1. CsScAmSe5 (Cmcm): r2SCAN+rVV10 energy above the convex hull 44 meV/atom, cohesive energy (E_coh) 4.15 eV atom⁻¹, electronic DOS g(E_F) 0.33 per eV per atom, unrenormalised electronic heat capacity coefficient 6.24 mJ/(mol K²), volumetric mass density 5.91 g/cc, formation energy per atom including spin-orbit coupling -1.524 eV atom⁻¹
2. YSc2Mg2 (Cmcm): DFT-r2SCAN energy above the convex hull 34 meV/atom, cohesive energy (E_coh) 3.15 eV atom⁻¹, electronic DOS g(E_F) 0.98 per eV per atom, unrenormalised electronic heat capacity coefficient 11.60 mJ/(mol K²), volumetric mass density 2.97 g/cc
3. Mg4Pt3 (R-3m): DFT-r2SCAN energy above the convex hull 41 meV/atom, cohesive energy (E_coh) 4.22 eV atom⁻¹, electronic DOS g(E_F) 0.30 per eV per atom, unrenormalised electronic heat capacity coefficient 4.97 mJ/(mol K²), volumetric mass density 9.31 g/cc, formation energy per atom including spin-orbit coupling -0.766 eV atom⁻¹
4. PdPtTe3 (R-3): r2SCAN+rVV10 energy above the convex hull 98 meV/atom, cohesive energy (E_coh) 3.92 eV atom⁻¹, electronic DOS g(E_F) 0.43 per eV per atom, unrenormalised electronic heat capacity coefficient 5.00 mJ/(mol K²), volumetric mass density 9.21 g/cc, formation energy per atom including spin-orbit coupling -0.290 eV atom⁻¹
5. Ir2Zn2B (P4/mbm): DFT-r2SCAN energy above the convex hull 22 meV/atom, cohesive energy (E_coh) 4.99 eV atom⁻¹, electronic DOS g(E_F) 0.39 per eV per atom, unrenormalised electronic heat capacity coefficient 4.60 mJ/(mol K²), volumetric mass density 13.13 g/cc, formation energy per atom including spin-orbit coupling -0.295 eV atom⁻¹
6. La6Pd2Sn (Immm): DFT-r2SCAN energy above the convex hull 63 meV/atom, cohesive energy (E_coh) 4.47 eV atom⁻¹, electronic DOS g(E_F) 0.93 per eV per atom, unrenormalised electronic heat capacity coefficient 19.80 mJ/(mol K²), volumetric mass density 6.83 g/cc, formation energy per atom including spin-orbit coupling -0.577 eV atom⁻¹
7. La2Ir4GaGe3 (P-4m2): DFT-r2SCAN energy above the convex hull 0.0 meV/atom, cohesive energy (E_coh) 5.95 eV atom⁻¹, electronic DOS g(E_F) 0.60 per eV per atom, unrenormalised electronic heat capacity coefficient 14.2 mJ/(mol K²), volumetric mass density 11.85 g/cc, formation energy per atom including spin-orbit coupling -0.859 eV atom⁻¹
8. Na2AgPdBr6 (P1): r2SCAN+rVV10 energy above the convex hull 35 meV/atom, cohesive energy (E_coh) 2.79 eV atom⁻¹, electronic DOS g(E_F) 0.16 per eV per atom, unrenormalised electronic heat capacity coefficient 3.8 mJ/(mol K²), volumetric mass density 4.65 g/cc
9. Ir2ZrIn (Pmmm): DFT-r2SCAN energy above the convex hull 67 meV/atom, cohesive energy (E_coh) 6.25 eV atom⁻¹, electronic DOS g(E_F) 0.24 per eV per atom, unrenormalised electronic heat capacity coefficient 2.28 mJ/(mol K²), volumetric mass density 14.21 g/cc, formation energy per atom including spin-orbit coupling -0.640 eV atom⁻¹
10. ScRuIrGa (Pmmm): DFT-r2SCAN energy above the convex hull 15 meV/atom, cohesive energy (E_coh) 5.79 eV atom⁻¹, electronic DOS g(E_F) 0.38 per eV per atom, unrenormalised electronic heat capacity coefficient 3.56 mJ/(mol K²), volumetric mass density 11.41 g/cc, formation energy per atom including spin-orbit coupling -0.704 eV atom⁻¹
11. CrPd9Zn2 (P4/mmm): DFT-r2SCAN energy above the convex hull 25 meV/atom, cohesive energy (E_coh) 3.88 eV atom⁻¹, electronic DOS g(E_F) 1.04 per eV per atom, unrenormalised electronic heat capacity coefficient 29.4 mJ/(mol K²), volumetric mass density 10.82 g/cc
12. CaPtZn (Pnma): DFT-r2SCAN energy above the convex hull 0.0 meV/atom, cohesive energy (E_coh) 3.94 eV atom⁻¹, electronic DOS g(E_F) 0.33 per eV per atom, unrenormalised electronic heat capacity coefficient 2.31 mJ/(mol K²), volumetric mass density 8.47 g/cc, formation energy per atom including spin-orbit coupling -0.830 eV atom⁻¹
13. Ta2PdPt6 (C2/m): DFT-r2SCAN energy above the convex hull 70 meV/atom, cohesive energy (E_coh) 6.63 eV atom⁻¹, electronic DOS g(E_F) 0.47 per eV per atom, unrenormalised electronic heat capacity coefficient 9.90 mJ/(mol K²), volumetric mass density 19.4 g/cc, formation energy per atom including spin-orbit coupling -0.608 eV atom⁻¹
14. TaMo3Ga2C2 (P3m1): DFT-r2SCAN energy above the convex hull 69 meV/atom, cohesive energy (E_coh) 5.95 eV atom⁻¹, electronic DOS g(E_F) 0.53 per eV per atom, unrenormalised electronic heat capacity coefficient 10.08 mJ/(mol K²), volumetric mass density 9.72 g/cc, formation energy per atom including spin-orbit coupling -0.234 eV atom⁻¹
15. Ni8Ir2Ge (C2/m): DFT-r2SCAN energy above the convex hull 40 meV/atom, cohesive energy (E_coh) 5.09 eV atom⁻¹, electronic DOS g(E_F) 1.09 per eV per atom, unrenormalised electronic heat capacity coefficient 28.4 mJ/(mol K²), volumetric mass density 12.19 g/cc, formation energy per atom including spin-orbit coupling -0.063 eV atom⁻¹
16. PtAuTe3 (P2_1/m): r2SCAN+rVV10 energy above the convex hull 95 meV/atom, cohesive energy (E_coh) 3.68 eV atom⁻¹, electronic DOS g(E_F) 0.34 per eV per atom, unrenormalised electronic heat capacity coefficient 4.05 mJ/(mol K²), volumetric mass density 9.46 g/cc, formation energy per atom including spin-orbit coupling -0.180 eV atom⁻¹
17. La2Co3RuP4 (P-4m2): DFT-r2SCAN energy above the convex hull 71 meV/atom, cohesive energy (E_coh) 5.16 eV atom⁻¹, electronic DOS g(E_F) 0.44 per eV per atom, unrenormalised electronic heat capacity coefficient 10.5 mJ/(mol K²), volumetric mass density 7.35 g/cc
18. NiRh4CuAl2 (P4/mmm): DFT-r2SCAN energy above the convex hull 33 meV/atom, cohesive energy (E_coh) 5.27 eV atom⁻¹, electronic DOS g(E_F) 0.46 per eV per atom, unrenormalised electronic heat capacity coefficient 8.72 mJ/(mol K²), volumetric mass density 9.45 g/cc
19. HfNi5P4 (Immm): DFT-r2SCAN energy above the convex hull 75 meV/atom, cohesive energy (E_coh) 4.97 eV atom⁻¹, electronic DOS g(E_F) 0.49 per eV per atom, unrenormalised electronic heat capacity coefficient 11.6 mJ/(mol K²), volumetric mass density 7.38 g/cc, formation energy per atom including spin-orbit coupling -0.656 eV atom⁻¹
20. Zr4IrCu3 (R-3m): DFT-r2SCAN energy above the convex hull 45 meV/atom, cohesive energy (E_coh) 5.55 eV atom⁻¹, electronic DOS g(E_F) 0.83 per eV per atom, unrenormalised electronic heat capacity coefficient 15.68 mJ/(mol K²), volumetric mass density 8.89 g/cc, formation energy per atom including spin-orbit coupling -0.360 eV atom⁻¹
21. SrLa2Mg9 (R-3m): DFT-r2SCAN energy above the convex hull 35 meV/atom, cohesive energy (E_coh) 2.19 eV atom⁻¹, electronic DOS g(E_F) 0.79 per eV per atom, unrenormalised electronic heat capacity coefficient 22.4 mJ/(mol K²), volumetric mass density 2.87 g/cc
22. Y4CuAg (P4/mmm): DFT-r2SCAN energy above the convex hull 46 meV/atom, cohesive energy (E_coh) 4.02 eV atom⁻¹, electronic DOS g(E_F) 0.79 per eV per atom, unrenormalised electronic heat capacity coefficient 11.22 mJ/(mol K²), volumetric mass density 5.58 g/cc
23. BaIr2GeB (I4mm): DFT-r2SCAN energy above the convex hull 23 meV/atom, cohesive energy (E_coh) 5.90 eV atom⁻¹, electronic DOS g(E_F) 0.54 per eV per atom, unrenormalised electronic heat capacity coefficient 6.35 mJ/(mol K²), volumetric mass density 10.28 g/cc, formation energy per atom including spin-orbit coupling -0.612 eV atom⁻¹
24. BaRh2Zn2 (I4/mmm): DFT-r2SCAN energy above the convex hull 99 meV/atom, cohesive energy (E_coh) 3.49 eV atom⁻¹, electronic DOS g(E_F) 0.35 per eV per atom, unrenormalised electronic heat capacity coefficient 4.10 mJ/(mol K²), volumetric mass density 7.74 g/cc
25. Hf6FeGe2 (P-62m): DFT-r2SCAN energy above the convex hull 66 meV/atom, cohesive energy (E_coh) 6.08 eV atom⁻¹, electronic DOS g(E_F) 0.79 per eV per atom, unrenormalised electronic heat capacity coefficient 16.74 mJ/(mol K²), volumetric mass density 12.29 g/cc, formation energy per atom including spin-orbit coupling -0.460 eV atom⁻¹
26. ZrNb3Ir6 (P2_1/m): DFT-r2SCAN energy above the convex hull 47 meV/atom, cohesive energy (E_coh) 7.43 eV atom⁻¹, electronic DOS g(E_F) 0.56 per eV per atom, unrenormalised electronic heat capacity coefficient 13.1 mJ/(mol K²), volumetric mass density 16 g/cc, formation energy per atom including spin-orbit coupling -0.653 eV atom⁻¹
27. HfZr2TiN (P4/mmm): DFT-r2SCAN energy above the convex hull 90 meV/atom, cohesive energy (E_coh) 6.22 eV atom⁻¹, electronic DOS g(E_F) 0.58 per eV per atom, unrenormalised electronic heat capacity coefficient 6.90 mJ/(mol K²), volumetric mass density 7.78 g/cc, formation energy per atom including spin-orbit coupling -0.782 eV atom⁻¹
28. SrMg2Al2 (I4/mmm): DFT-r2SCAN energy above the convex hull 30 meV/atom, cohesive energy (E_coh) 2.63 eV atom⁻¹, electronic DOS g(E_F) 0.51 per eV per atom, unrenormalised electronic heat capacity coefficient 6.00 mJ/(mol K²), volumetric mass density 2.45 g/cc
29. Zr2CuGe4 (Cmcm): DFT-r2SCAN energy above the convex hull 0.0 meV/atom, cohesive energy (E_coh) 4.96 eV atom⁻¹, electronic DOS g(E_F) 0.27 per eV per atom, unrenormalised electronic heat capacity coefficient 4.55 mJ/(mol K²), volumetric mass density 7.39 g/cc
30. ordered Sr2.5Ca1.5Co3FeO12 (P1): r2SCAN+U energy above the convex hull 76 meV/atom, electronic DOS g(E_F) 0.10 per eV per atom, unrenormalised electronic heat capacity coefficient 5.0 mJ/(mol K²), volumetric mass density 5.23 g/cc
31. Lu4Ir7Ge6 (Im-3m): DFT-r2SCAN energy above the convex hull 0.0 meV/atom, cohesive energy (E_coh) 6.26 eV atom⁻¹, electronic DOS g(E_F) 0.29 per eV per atom, unrenormalised electronic heat capacity coefficient 11.7 mJ/(mol K²), volumetric mass density 14.56 g/cc, formation energy per atom including spin-orbit coupling -0.925 eV atom⁻¹
32. Ru2TaAl (P4/mmm): DFT-r2SCAN energy above the convex hull 77 meV/atom, cohesive energy (E_coh) 6.79 eV atom⁻¹, electronic DOS g(E_F) 0.09 per eV per atom, unrenormalised electronic heat capacity coefficient 0.80 mJ/(mol K²), volumetric mass density 11.74 g/cc, formation energy per atom including spin-orbit coupling -0.760 eV atom⁻¹